First-principles data

HgNiF6 (R-3) by DFT-PBEsol (remark: doubtful) → mean electronic relative permittivity 5.457, long-wavelength refractive index (mean over directions) 2.336
BaRh2Si9 (C2/c) by r2SCAN with spin–orbit coupling (remark: The undoped crystal's own electrons and holes change the coefficient by 10 μV/K or more up to 10¹⁹ per cm³ at 300 K, up to 10²⁰ at 600 K and up to 10²⁰ at 900 K, and the second set's often at heavier doping and lower temperature too. Those values hang on the gap, and on giving electrons and holes the same relaxation time. HSE06 gives these bands a gap of 0.33 eV) → undoped Seebeck coefficient (300 K) 139 μV/K, undoped Seebeck coefficient (600 K) 95 μV/K, undoped Seebeck coefficient (900 K) 63 μV/K
CrKN2 (R32) by DFT-r2SCAN (remark: the magnetic order is undecided) → largest atomic moment 0.56 μB, magnetisation 0.00 T, size of the spin polarisation at Fermi level 0.00 %, lead of parallel spins over the best other order -6 meV per magnetic atom
RbZn3GaS5 (P2221), P on S's site by r2SCAN, against HSE06's band edges → defect's deepest level, from the nearer band edge 0.67 eV, defect's acceptor level, above the valence-band top 0.67 eV, defect's classical barrier to capture 0.76 eV
β-Ca3N2, at 300 K by DFT-r2SCAN → median free path (heat carriers) 36 nm, median speed (heat carriers) 3.6 km/s, median lifetime (heat carriers) 8.5 ps
Al4MgAs4Se (R3m) by DFT-HSE06 → lattice constant a 4.039 Å, lattice constant c 50.02 Å, density 3.602 g/cm³, mean distance to the nearest neighbour 2.464 Å
BiSbSe3(0 0 1) surface (Pnma), outermost layer Se, subsurface Sb, from the bulk band edges by r2SCAN+rVV10 → surface ionization energy 5.58 eV
Mg2SrO3 (Immm) by DFT-HSE06 → formation energy -2.72 eV/atom
cubic NiAl(110)/monoclinic In6S7(100) junction by r2SCAN+rVV10 (remark: this method failed a lab check: work of separation) → work of separation 1.41 J/m²
AlSi2ON3 (P21/m) by DFT-PBEsol → formation energy -1.61 eV/atom
LaPI (C2/m) by r2SCAN+rVV10 → mean electron effective mass 1.40 m_e
ML α-In2Se3 (tetrahedral In down) in contact with 1T-TaS2 by r2SCAN+rVV10 → unrelaxed work of separation 0.254 J/m², spacing 3.30 Å, work function of the contact 5.192 eV, change of vacuum level on adding the sheet 1.293 eV
CrCo2Ir (Cmcm) by DFT-r2SCAN → colour CIELAB (L*) 86, colour CIELAB (a*) 0.00, colour CIELAB (b*) -1, colour CIELAB (C*) 1
cristobalite-type BPO4 (I-4) by DFT-HSE06 → calculated band gap 9.52 eV
AmSiF7 (P21) by DFT-r2SCAN → volume 13.2 Å³/atom
AlNiY2Ge5(0 1 0) surface (Amm2), no spin by DFT-r2SCAN → work function 4.18 eV
Y3Fe (Pnma) by DFT-r2SCAN → field gradient Vzz (Fe) -2.33 ×10²¹ V/m², field gradient's asymmetry (Fe) 0.55
Ta3W2Mo3 (Pmmm), +2% biaxial strain in the (001) plane by EAM (force field) → energy relative to the unstrained cell 15.27 meV/atom, mean in-plane stress, positive in tension 7.313 GPa
ZrHf4N6 (Cmcm) by DFT-r2SCAN → ratio of the second-greatest to the greatest of the three principal plasma energies 0.66, share of sunlight that a flat surface absorbs 58 %, transmittance of daylight through a film 10 nm thick 73 %, plasmonic quality −ε1/ε2 at 633 nm 0.00, reflectance at 633 nm 27 %, contrast of the reflectance between polarisations at 633 nm 10 points
In2Zn4O7 (P63/mmc) by r2SCAN with spin–orbit coupling (remark: The undoped crystal's own electrons and holes change the coefficient by 10 μV/K or more up to 10¹⁸ per cm³ at 900 K, and the second set's often at heavier doping and lower temperature too. Those values hang on the gap, and on giving electrons and holes the same relaxation time. r2SCAN usually makes a gap too narrow) → undoped Seebeck coefficient with scattering by density of states (600 K) -896 μV/K, undoped Seebeck coefficient with scattering by density of states (900 K) -561 μV/K
PdNi5B2 (Immm) by DFT-r2SCAN → shear modulus 74.1 GPa, Young's modulus 200 GPa, Poisson ratio 0.35, density 8.62 g/cm³, hydrostatic bulk modulus 215 GPa, universal anisotropy index 1.2
Sn2InCuSiN4 (P21/c) by r2SCAN+rVV10 → density 6.12 g/cm³, energy above competing phases 133 meV/atom, cohesive energy 4.45 eV/atom
Ca3Ge2P4 (P21/c), Ge vacancy, site 4e at 0.21 0.63 0.03, in the growth that favours it most by r2SCAN with HSE06 band edges → formation energy with Fermi level in mid gap 1.50 eV
Ga4Cu4Sr (I4/m) by DFT-r2SCAN → colour CIELAB (L*) 84, colour CIELAB (a*) -2, colour CIELAB (b*) 1, colour CIELAB (C*) 2